Calculated properties

EAM (force field) predicts that Fe2CoPt8 [C2/m] has a lowest zone-centre optic mode frequency (negative when imaginary) of 74.92 1/cm.
GGA-PBEsol predicts that Föppl-structure LiO (-1% [11-20] uniaxial strain) has a lowest zone-centre optic mode frequency (negative when imaginary) of 132.4 1/cm, a direction-averaged lattice contribution to the thermal conductivity at room temperature of 6.367 W/m·K, a phonon thermal conductivity perpendicular to the c-axis at room temperature of 7.004 W/m·K and an isotopically pure lattice thermal conductivity κ_pure at room temperature, averaged over x, y and z of 6.429 W/m·K.